Cu5 In1 Sc6 (space group Cmmm, No. 65); r²SCAN; reflectance trough wavelength 500 nm; reflectivity at the bottom of the spectral dip 35 %
Ge3Se2S (space group C2/m), electrons; r²SCAN + SOC (remark: The undoped crystal's own electrons and holes change the coefficient by 10 μV/K or more up to 10¹⁹ per cm³ at 300 K, up to 10¹⁹ at 600 K and up to 10²⁰ at 900 K, and the second set's often at heavier doping and lower temperature too. Those values, of which some even have their sign reversed, hang on the overlap, and on giving electrons and holes the same relaxation time. r2SCAN can close a real gap. HSE06 gives these bands a gap of 0.15 eV); thermopower S with 1e+18 carriers/cm³ at room temperature -13 μV/K; thermopower S with 1e+19 carriers/cm³ at room temperature -182 μV/K; thermopower S with 1e+20 carriers/cm³ at room temperature -100 μV/K; thermopower S with 1e+21 carriers/cm³ at room temperature -42 μV/K
PbTiTeO6 (space group P-31c); r²SCAN; Te-site V_zz 1.20 ×10²¹ V/m²; EFG asymmetry (Te) 0.00; O-site V_zz 9.04 ×10²¹ V/m²; EFG asymmetry (O) 0.38; magnitude of C_Q(O) 5.59 MHz; highest-frequency O NQR line 1.63 MHz
Ag5 Pd1 Se5 (space group C2/m, No. 12); r²SCAN; density of states at the Fermi level 0.35 per eV per atom
Ag2 Br6 Ce1 Na1 (space group R3, No. 146); r²SCAN+U; magnetic moment at the Ce site 1.01 Bohr magnetons
Ru2 V1 Zr1 (space group Fm-3m, No. 225); r²SCAN; electron-phonon resistivity at 300 K 63 μΩ cm
Al3 As2 P1 (space group P3m1, No. 156); PBEsol; average volume per atom 22 Å³ per atom
C12H8O2S (space group P21); r²SCAN+rVV10; ΔH_f -0.1 eV atom⁻¹
As1 Cu3 S1 (space group P21/m, No. 11); r²SCAN; 3d-projected electron count per Cu site in the occupied bands 9.7; barycentre of the filled part of the Cu 3d band referenced to the Fermi energy -3.00 eV; 4s-projected electron count per As site in the occupied bands 1.7; barycentre of the filled part of the As 4s band referenced to the Fermi energy -11.62 eV; 4p-projected electron count per As site in the occupied bands 4.1; barycentre of the filled part of the As 4p band referenced to the Fermi energy -3.85 eV
Ti2Pd3Au4 (space group C2/m); PBEsol; calculated band gap 0.0 eV
Co3 Cu1 Nb2 (space group Ama2, No. 40), (010) surface plane, 12.3 Å film; r²SCAN; E_vac − E_F 4.2 eV
In6 O12 Te1 (space group R-3, No. 148), substitutional antimony impurity at the tellurium site, in the growth that favours it most; r²SCAN with HSE06 band edges; ΔE_f(q = +1) with the Fermi energy at the VBM 1.77 eV; ΔE_f(q = 0) with the Fermi energy at the VBM 1.84 eV; ΔE_f(q = -1) with the Fermi energy at the VBM 2.75 eV